First-principles data

r²SCAN predicts that Zn4AuPdLa2 [Amm2] has a unit cell volume of 323.0 Å³, a number of formula units Z of 2 and a volume per atom of 20.19 Å³. EAM (force field) gives Cu2Ni2Co [P-3m1] a unit cell volume (5 atoms) of 56.97 Å³. r²SCAN gives Zn2La2I [R-3m] a unit cell volume (hexagonal axes) of 433.9 Å³, a number of atoms in the cell of 15 and a volume per atom of 28.93 Å³. GGA-PBEsol predicts that tetragonal BaTiO3 [P4mm] has a unit cell volume (5 atoms) of 63.28 Å³ and a volume per atom of 12.66 Å³. optB88-vdW gives KAgAu2Se2 [C2/m] a unit cell volume of 339.7 Å³ and a number of formula units Z of 2. r²SCAN predicts that Co2MnGe2 [P-3m1] has a unit cell volume (5 atoms) of 66.80 Å³. r²SCAN+rVV10 predicts that WOClF [Immm] has a unit cell volume (Z = 4) of 258.1 Å³. r²SCAN+rVV10 predicts that Sb4Se5S [P21] has a unit cell volume (20 atoms) of 567.0 Å³. r²SCAN predicts that GaZr2 [I4/mcm] has a unit cell volume of 244.2 Å³ and a number of atoms in the cell of 12. optB88-vdW gives Cd4S2SeTe [Cm] a unit cell volume of 475.8 Å³ and a number of formula units Z of 2. r²SCAN predicts that RbCs2I3Br6 [C2/m] has a unit cell volume (Z = 2) of 957.6 Å³. PET-MAD-S 1.6 (machine-learned potential) predicts that NaCl-type indium(II) telluride has a unit cell volume of 242.5 Å³ and a number of atoms in the cell of 8. GGA-PBEsol gives SrBaTe2 [R3m] a unit cell volume (hexagonal axes) of 467.0 Å³ and a number of atoms in the cell of 12. r²SCAN+rVV10 predicts that Tl4AuKSe2 [I4/mcm] has a unit cell volume of 906.6 Å³, a number of atoms in the cell of 32 and a volume per atom of 28.33 Å³. GGA-PBE gives LuBiO3 [P3m1] a unit cell volume of 71.37 Å³, a number of formula units Z of 1 and a volume per atom of 14.27 Å³. MACE-MPA-0 (machine-learned potential) predicts that Pb3La [Pm-3m] has a unit cell volume of 121.9 Å³ and a number of formula units Z of 1. GGA-PBEsol predicts that Ga4KRb3H4 [Pm] has a unit cell volume of 274.7 Å³ and a number of atoms in the cell of 12. r²SCAN gives PtIr2Mn5Te2 [P4/nmm] a unit cell volume of 389.6 Å³, a number of atoms in the cell of 20 and a volume per atom of 19.48 Å³. r²SCAN+rVV10 predicts that BiGa5P4 [P-3m1] has a unit cell volume (10 atoms) of 201.6 Å³. r²SCAN predicts that ScSrSi4N7 [P63mc] has a unit cell volume of 289.4 Å³ and a number of formula units Z of 2. r²SCAN predicts that RuY2LiO6 [P21/c] has a unit cell volume of 225.1 Å³, a number of formula units Z of 2 and a volume per atom of 11.26 Å³. r²SCAN gives PaYBa2O6 [P21/c] a unit cell volume of 334.6 Å³ and a number of formula units Z of 2. LDA gives MgSrBr2 [R-3m] a unit cell volume (hexagonal axes) of 487.6 Å³ and a number of formula units Z of 3. r²SCAN predicts that Ga2Au2S3Te [C2] has a unit cell volume of 376.4 Å³, a number of formula units Z of 2 and a volume per atom of 23.52 Å³. GGA-PBEsol gives PbCuNd [P63/mmc] (remark: not the ground state; doubtful) a unit cell volume (6 atoms) of 142.3 Å³. r²SCAN-L predicts that Rh5Mo3 [Amm2] has a unit cell volume (Z = 2) of 232.3 Å³. r²SCAN predicts that WO2Cl [C2/m] has a unit cell volume (16 atoms) of 289.9 Å³. PET-OMAD-S (machine-learned potential) gives simple cubic elemental bismuth a unit cell volume (1 atom) of 33.33 Å³. optPBE-vdW gives GaAg3 [Pm-3m] a unit cell volume of 71.39 Å³, a number of atoms in the cell of 4 and a volume per atom of 17.85 Å³. r²SCAN predicts that AlBa2O3Br [P4/nmm] has a unit cell volume of 260.3 Å³, a number of formula units Z of 2 and a volume per atom of 18.59 Å³. r²SCAN gives Al2CoLa [Cmcm] a unit cell volume of 304.5 Å³ and a number of formula units Z of 4. EAM (force field) predicts that Zr2PdAl2 [P4/mbm] has a unit cell volume of 194.3 Å³, a number of formula units Z of 2 and a volume per atom of 19.43 Å³.